| formula | symmetry | system | method | result |
|---|---|---|---|---|
| In2AlSb3 | I-4m2, #119 | - | PET-OMAD-S (machine-learned potential) | bulk modulus B0 46 GPa |
| TlP5 (thallium pentaphosphide) | Pmc21, #26 | n-type carriers | r2SCAN + spin-orbit coupling | maximum power factor divided by relaxation time at 300 K 8.7 ×10¹⁰ W/(m K² s); maximum power factor divided by relaxation time at 600 K 19 ×10¹⁰ W/(m K² s); maximum power factor divided by relaxation time at 900 K 26 ×10¹⁰ W/(m K² s) |
| ScPdPt6 | P4/mmm, #123 | - | DFT-r2SCAN | stiffness matrix element C11 314 GPa; stiffness matrix element C12 200 GPa; stiffness matrix element C13 184 GPa; stiffness matrix element C33 322 GPa; stiffness matrix element C44 91.5 GPa; stiffness matrix element C66 121 GPa |
| SrLa4Se5 | I4/mmm, #139 | - | MS-B86bl | D(E) averaged from about 0.2 eV below to about 0.2 eV above EF 0.525 states/eV per atom |
| YAg6Si2 | P4/mmm, #123 | - | DFT-r2SCAN | spectral width of the hyperbolic regime 0.00 eV; interband ε2 averaged over 800–2500 nm 38 |
| AlTe (aluminium monotelluride) | C2/m, #12 | - | HSE06@PBE | computed band gap Eg 2.08 eV |
| KThIr3Ge3 | P4/nmm, #129 | - | r2SCAN+rVV10 | net magnetic moment μ 0.00 μB/atom |
| AlPS4 (aluminium thiophosphate) | P21/c, #14 | - | r2SCAN+rVV10 | ⟨q_Bader⟩(Al) 2.34 e; ⟨q_Bader⟩(P) 1.49 e; ⟨q_Bader⟩(S) -0.96 e |
| LaBiO3 | R3c | - | DFT-r2SCAN | stiffness matrix element C11 100 GPa; stiffness matrix element C12 69.4 GPa; stiffness matrix element C13 19.3 GPa; stiffness matrix element C33 47.8 GPa; stiffness matrix element C44 18.8 GPa; stiffness matrix element C14 5.7 GPa |
| VPd5 | Cmmm, #65 | double counting: fixed, bands: pbesol, kelvin: 600 | PBEsol+DMFT at 600 K with a fixed double counting | DMFT magnetic-ion character of the band-edge states (lesser of the two edge values, 0 if there is no gap or a broad band defines it) 0.00 % |
| SrPdGeN | P4/nmm, #129 | - | DFT-r2SCAN | ħω_p (intraband, unscreened) 3.38 eV; smallest principal Drude plasma energy ħω_p 2.52 eV; energy of the lowest-lying plasmon 10.54 eV; solar absorptance of an opaque sample 62 %; T_lum (film thickness 10 nm) 51 %; spectral width of the hyperbolic regime 0.00 eV |
| Pd5ZnAl6 | P2/m, #10 | - | DFT-r2SCAN | bulk resistivity times mean free path along the axis where the product is largest 13.0 ×10⁻¹⁶ Ω m² |